DFT results

1. ordered Si<sub>0.5</sub>Sn<sub>0.5</sub> (space group P-6m2), biaxially strained by -2.4% in the (0001) plane: PBE+D3(BJ) calculated band gap E<sub>g</sub> 0.15 eV